Computed values

Crystal  Space group  Theory  Result  expt.
AgMnZn3  Cmcm, No. 63  r2SCAN  energy above hull 7 meV/atom; cohesive energy 2.18 eV/atom; states at Fermi level 0.23 per eV per atom; unenhanced Sommerfeld coefficient 2.75 mJ/(mol K²); density 8.02 g/cm³  -
MgRu2Y3  P4/mmm, No. 123  r2SCAN  energy above hull 0.0 meV/atom; cohesive energy 4.75 eV/atom; states at Fermi level 0.59 per eV per atom; unenhanced Sommerfeld coefficient 8.40 mJ/(mol K²); density 6.04 g/cm³  -
Ca8Ag2Sn  C2/m  r2SCAN  energy above hull 89 meV/atom; cohesive energy 2.58 eV/atom; states at Fermi level 0.57 per eV per atom; unenhanced Sommerfeld coefficient 14.6 mJ/(mol K²); density 3.00 g/cm³; formation energy with spin-orbit coupling -0.250 eV/atom  -
YNiGa  P63/mmc  r2SCAN  energy above hull 37 meV/atom; cohesive energy 4.49 eV/atom; states at Fermi level 0.76 per eV per atom; unenhanced Sommerfeld coefficient 5.40 mJ/(mol K²); density 6.51 g/cm³  -
MgPa3Rb3S8  R-3m, No. 166  r2SCAN+rVV10  energy above hull 68 meV/atom; cohesive energy 5.04 eV/atom; states at Fermi level 0.50 per eV per atom; unenhanced Sommerfeld coefficient 17.7 mJ/(mol K²); density 4.76 g/cm³; formation energy with spin-orbit coupling -1.736 eV/atom  -
PtSi3Y  P2/m, No. 10  r2SCAN  energy above hull 21 meV/atom; cohesive energy 5.58 eV/atom; states at Fermi level 0.20 per eV per atom; unenhanced Sommerfeld coefficient 2.40 mJ/(mol K²); density 6.82 g/cm³; formation energy with spin-orbit coupling -0.814 eV/atom  -
AlFeNiZr  F-43m, No. 216  r2SCAN  energy above hull 116 meV/atom; cohesive energy 5.04 eV/atom; states at Fermi level 0.54 per eV per atom; unenhanced Sommerfeld coefficient 5.12 mJ/(mol K²); density 6.79 g/cm³  -
AgTa4Te8  R-3m  r2SCAN+rVV10  energy above hull 114 meV/atom; cohesive energy 4.63 eV/atom; states at Fermi level 0.57 per eV per atom; unenhanced Sommerfeld coefficient 17.4 mJ/(mol K²); density 8.53 g/cm³; formation energy with spin-orbit coupling -0.274 eV/atom  -
GeNi3  Fm-3m, No. 225  r2SCAN  energy above hull 77 meV/atom; cohesive energy 4.63 eV/atom; states at Fermi level 0.66 per eV per atom; unenhanced Sommerfeld coefficient 6.24 mJ/(mol K²); density 9.32 g/cm³  -
C2Ta3  R-3m, No. 166  r2SCAN  energy above hull 3 meV/atom; cohesive energy 8.53 eV/atom; states at Fermi level 0.24 per eV per atom; unenhanced Sommerfeld coefficient 2.90 mJ/(mol K²); density 14.81 g/cm³; formation energy with spin-orbit coupling -0.710 eV/atom  -
Pt9V2Zn  P4/mmm, No. 123  r2SCAN  energy above hull 0.0 meV/atom; cohesive energy 5.67 eV/atom; states at Fermi level 0.71 per eV per atom; unenhanced Sommerfeld coefficient 20.0 mJ/(mol K²); density 18.05 g/cm³; formation energy with spin-orbit coupling -0.489 eV/atom  -
AgF6PdTl2  I4/m, No. 87  r2SCAN  energy above hull 10 meV/atom; cohesive energy 3.31 eV/atom; states at Fermi level 0.13 per eV per atom; unenhanced Sommerfeld coefficient 3.1 mJ/(mol K²); density 7.51 g/cm³; formation energy with spin-orbit coupling -1.632 eV/atom  -
AlIrSi2Sr  I-4m2, No. 119  r2SCAN  energy above hull 76 meV/atom; cohesive energy 5.00 eV/atom; states at Fermi level 0.28 per eV per atom; unenhanced Sommerfeld coefficient 3.30 mJ/(mol K²); density 6.70 g/cm³; formation energy with spin-orbit coupling -0.622 eV/atom  -
IrNb14W  Cmmm, No. 65  r2SCAN  energy above hull 13 meV/atom; cohesive energy 6.69 eV/atom; states at Fermi level 0.96 per eV per atom; unenhanced Sommerfeld coefficient 36.2 mJ/(mol K²); density 9.93 g/cm³; formation energy with spin-orbit coupling -0.119 eV/atom  -
HfMn4Nb  F-43m, No. 216  r2SCAN  energy above hull 38 meV/atom; cohesive energy 4.37 eV/atom; states at Fermi level 0.51 per eV per atom; unenhanced Sommerfeld coefficient 7.20 mJ/(mol K²); density 8.77 g/cm³; formation energy with spin-orbit coupling -0.087 eV/atom  -
rubidium-intercalated graphite (C8Rb)  -  r2SCAN  energy above hull 0.0 meV/atom; cohesive energy 6.91 eV/atom; states at Fermi level 0.20 per eV per atom; unenhanced Sommerfeld coefficient 4.14 mJ/(mol K²); density 2.51 g/cm³  Sommerfeld coefficient 5.814 mJ/(mol K²) (low-temperature calorimetry)